Simulation summary

rutile SnO2 in P4_2/mnm by HSE06 hybrid DFT → relative energy E_rel (reference: Pbcn structure) -19.22 meV atom⁻¹